Simulation summary

Formula & Space group & Functional & Result \\
\hline
ZrTi5Zn6 & Immm & r²SCAN & resistivity times mean free path along worst axis 87.8 ×10⁻¹⁶ Ω m² \\
Ba3LaO4 & C2/m & r²SCAN & resistivity times mean free path along worst axis 28.6 ×10⁻¹⁶ Ω m² \\
Ti6Ir5Ga & C2/m & r²SCAN & resistivity times mean free path along worst axis 91.5 ×10⁻¹⁶ Ω m² \\
RuRh6Pt & P4/mmm & r²SCAN & resistivity times mean free path along worst axis 6.08 ×10⁻¹⁶ Ω m² \\
YZr4N6 & Cmcm & r²SCAN & resistivity times mean free path along worst axis 102 ×10⁻¹⁶ Ω m² \\
MgIr2Al2 & P4/mbm & r²SCAN & resistivity times mean free path along worst axis 15.5 ×10⁻¹⁶ Ω m² \\
Sc3AuGa5 & P-62m & r²SCAN & resistivity times mean free path along worst axis 27.6 ×10⁻¹⁶ Ω m² \\
V3Ru4Si & R-3m & r²SCAN & resistivity times mean free path along worst axis 30.4 ×10⁻¹⁶ Ω m²; spin polarisation of current 39 % \\
Ta2Co12P7 & P-6 & r²SCAN & resistivity times mean free path along worst axis 69.7 ×10⁻¹⁶ Ω m²; spin polarisation of current 77 % \\
Sc6Mn2Zn & Immm & r²SCAN & resistivity times mean free path along worst axis 41.4 ×10⁻¹⁶ Ω m²; spin polarisation of current 36 % \\
Nb2Pt3 & Immm & r²SCAN & resistivity times mean free path along worst axis 19.2 ×10⁻¹⁶ Ω m² \\
ZrNi2Sn2 & P4/nmm & r²SCAN & resistivity times mean free path along worst axis 22.9 ×10⁻¹⁶ Ω m² \\
Zr2NiP & Amm2 & r²SCAN & resistivity times mean free path along worst axis 24.4 ×10⁻¹⁶ Ω m² \\
Fe3Al & P6_3/mmc & r²SCAN & resistivity times mean free path along worst axis 18.0 ×10⁻¹⁶ Ω m²; spin polarisation of current 72 % \\
Ba2Ni5Ga4 & Fmmm & r²SCAN & resistivity times mean free path along worst axis 31.4 ×10⁻¹⁶ Ω m²; spin polarisation of current 11 % \\
Y3N2S & P-3m1 & r²SCAN & resistivity times mean free path along worst axis 79.9 ×10⁻¹⁶ Ω m² \\